Compound & Space group & Theory & Result \\
\hline
Sc$_{3}$Ni$_{3}$Ga$_{3}$H$_{2}$ & P$\bar{6}$2m, #189 & r²SCAN & conventional cell volume (11 atoms) 142.1 Å³; volume per atom 12.92 Å³ \\
cubic K2SiF6 & Fm-3m & r²SCAN & conventional cell volume 519.8 Å³; number of atoms in the cell 36 \\
Ga$_{7}$Al$_{7}$O$_{18}$ & R32, #155 & r2SCAN+rVV10 & conventional cell volume (hexagonal axes) 1156 Å³; number of formula units Z 3 \\
ScNb$_{2}$B$_{6}$ & P6/mmm, #191 & r2SCAN+D3(BJ) & conventional cell volume 83.11 Å³; number of formula units Z 1; volume per atom 9.234 Å³ \\
MgAl$_{2}$S$_{4}$ & I$\bar{4}$2m, #121 & r²SCAN & conventional cell volume 304.8 Å³; number of atoms in the cell 14 \\
Nb3C & Immm & SevenNet-0 (machine-learned potential) & conventional cell volume 125.3 Å³; number of atoms in the cell 8 \\
Rb$_{2}$CuVO$_{4}$ & C2/c, #15 & r²SCAN & conventional cell volume (32 atoms) 649.0 Å³ \\
ScWN$_{2}$ & P6$_{3}$/mmc, #194 & r²SCAN & conventional cell volume (Z = 2) 83.20 Å³ \\
ScBr$_{2}$I & C2/m, #12 & rVV10 & conventional cell volume 530.7 Å³; number of atoms in the cell 16; volume per atom 33.17 Å³ \\
RbHSe & P2$_{1}$/m, #11 & r2SCAN+rVV10 & conventional cell volume (Z = 2) 169.1 Å³ \\
Ta$_{2}$VWN$_{6}$ & Pmm2, #25 & r²SCAN & conventional cell volume 97.00 Å³; number of formula units Z 1 \\
A15 V$_{3}$Au & - & SevenNet-0 (machine-learned potential) & conventional cell volume (Z = 2) 116.3 Å³ \\
Ti$_{3}$Zn$_{2}$Cd & Cmmm, #65 & r²SCAN & conventional cell volume (Z = 2) 197.6 Å³ \\
HPC-Bi$_{2}$O$_{3}$ & - & r²SCAN & conventional cell volume (Z = 4) 305.0 Å³ \\
Sr$_{5}$Cu$_{6}$ThO$_{12}$ & C2/m, #12 & r2SCAN+rVV10 & conventional cell volume 627.4 Å³; number of atoms in the cell 48 \\
Ga$_{3}$TiO$_{6}$ & C2, #5 & r2SCAN+U & conventional cell volume (40 atoms) 398.8 Å³ \\
Au$_{4}$SnGeSb$_{2}$ & P2/m, #10 & r²SCAN & conventional cell volume 177.2 Å³; number of formula units Z 1; volume per atom 22.15 Å³ \\
CrMnTe2 & P-3m1 & PBEsol & conventional cell volume 83.86 Å³; number of atoms in the cell 4 \\
LuBiO$_{2}$S & P3m1, #156 & r²SCAN & conventional cell volume (5 atoms) 84.82 Å³ \\
InCrGaF$_{6}$ & C2, #5 & r2SCAN+rVV10 & conventional cell volume (Z = 2) 290.5 Å³; volume per atom 16.14 Å³ \\
D022 TaAl3 & I4/mmm & HSE06 & conventional cell volume 125.4 Å³; number of atoms in the cell 8 \\
GaAl$_{3}$As$_{4}$ & P$\bar{4}$m2, #115 & GFN1-xTB (tight binding) & conventional cell volume 177.8 Å³; number of formula units Z 1 \\
TiO2-II & Pbcn & PBEsol & conventional cell volume 122.0 Å³; number of formula units Z 4 \\
YAsSe & Pnma & PBE & conventional cell volume 271.8 Å³; number of atoms in the cell 12 \\
Ho$_{3}$Fe$_{4}$Ga$_{2}$Si$_{2}$ & Immm, #71 & PBE & conventional cell volume (Z = 2) 372.9 Å³ \\
WMo$_{2}$NbSe$_{8}$ & P$\bar{6}$m2, #187 & PBE+D3(BJ) & conventional cell volume (Z = 1) 240.6 Å³; volume per atom 20.05 Å³ \\
Ag$_{5}$AuCu$_{10}$ & Immm, #71 & PBEsol & conventional cell volume (32 atoms) 432.9 Å³ \\
hexagonal MgB$_{2}$ & - & r2SCAN+D3(BJ) & conventional cell volume (Z = 1) 28.17 Å³ \\
BaIn$_{2}$O$_{4}$ & Fd$\bar{3}$m, #227 & MS-B86bl & conventional cell volume 921.5 Å³; number of atoms in the cell 56; volume per atom 16.46 Å³ \\
Pd2AgCu3 & P4/mmm & r²SCAN & conventional cell volume (6 atoms) 81.45 Å³ \\
albite (NaAlSi$_{3}$O$_{8}$) & - & r²SCAN & conventional cell volume (26 atoms) 331.2 Å³ \\
KAsCO & R3m, #160 & SevenNet-0 (machine-learned potential) & conventional cell volume (hexagonal axes, 12 atoms) 348.0 Å³; volume per atom 29.00 Å³ \\